KCsH2S2 [Pm] (-1% biaxial strain in the (100) plane) was studied in r2SCAN meta-GGA, where its maximum first-shell bond length around sulfur equals 1.345 Å.